DFT results

Within DFT (PBEsol), Hf3TiFe2 (Amm2) is found to have a cell volume of 195.2 Å³ and a number of formula units Z of 2. Within r2SCAN meta-GGA, Pt6CuGa (P4/mmm) is found to have a cell volume (Z = 1) of 117.4 Å³. ZrOHI (R-3m) was studied in rVV10, where its cell volume (hexagonal axes) equals 393.0 Å³ and its number of atoms in the cell equals 24. Fe4Be21B3 (R-3m) was studied in r2SCAN meta-GGA, where its cell volume (hexagonal axes) equals 1299 Å³, its number of formula units Z equals 6 and its volume per atom equals 7.730 Å³. Within DFT (PBEsol), LiGa2 (Imma) is found to have a cell volume of 201.6 Å³ and a number of atoms in the cell of 12. Within r2SCAN meta-GGA, cubic BaTiO3 (Pm-3m) is found to have a cell volume (5 atoms) of 63.71 Å³. AlB2-type TaB2 was studied in DFT-LDA, where its cell volume equals 26.74 Å³, its number of formula units Z equals 1 and its volume per atom equals 8.914 Å³. Within DFT (PBEsol), Ca2Co2BC (Imma) is found to have a cell volume of 379.1 Å³, a number of formula units Z of 4 and a volume per atom of 15.80 Å³. NH4Mo2F13 (C2) was studied in r2SCAN+rVV10, where its cell volume (40 atoms) equals 442.0 Å³. Within r2SCAN meta-GGA, WPdP8 (C2) is found to have a cell volume of 340.4 Å³ and a number of atoms in the cell of 20. Within OFR2, CoPtW2P4 (P-3m1) is found to have a cell volume of 111.9 Å³ and a number of formula units Z of 1. MnFeNiGa (F-43m) was studied in DFT (PBEsol), where its cell volume equals 181.9 Å³ and its number of formula units Z equals 4. LaSe2 (C2/m) was studied in HSE12, where its cell volume (Z = 4) equals 355.0 Å³. Ba2H3Br (P-3m1) was studied in r2SCAN meta-GGA, where its cell volume equals 131.2 Å³, its number of atoms in the cell equals 6 and its volume per atom equals 21.86 Å³. Ba2AlO4 (I4/mmm) was studied in r2SCAN meta-GGA, where its cell volume equals 204.8 Å³, its number of atoms in the cell equals 14 and its volume per atom equals 14.63 Å³. SrAuSn (P63/mmc) was studied in r2SCAN meta-GGA, where its cell volume (Z = 2) equals 169.1 Å³. Within r2SCAN+rVV10, LaAlSiS5 (P31) is found to have a cell volume of 545.8 Å³, a number of atoms in the cell of 24 and a volume per atom of 22.74 Å³. Within DFT (PBEsol), RhPtCu2Al2 (Fmm2) is found to have a cell volume (24 atoms) of 336.1 Å³. Within r2SCAN+U+rVV10, FeF3·9H2O (R3) is found to have a cell volume (hexagonal axes) of 818.4 Å³ and a number of atoms in the cell of 93. RbSb(BF4)F3 (P213) was studied in r2SCAN meta-GGA, where its cell volume equals 665.2 Å³ and its number of formula units Z equals 4. Ca3SbIBr2 (P4/mmm) was studied in rMS-RPBEl, where its cell volume (Z = 1) equals 252.6 Å³. Within vdW-DF2, AgRu (P4/mmm) is found to have a cell volume (2 atoms) of 34.68 Å³ and a volume per atom of 17.34 Å³. Within HSE06 hybrid DFT, PbSi4C2Ge3 (Imm2) is found to have a cell volume (20 atoms) of 359.3 Å³. Within r2SCAN meta-GGA, Fe2Co2NiAl (P-3m1) is found to have a cell volume of 69.42 Å³ and a number of atoms in the cell of 6.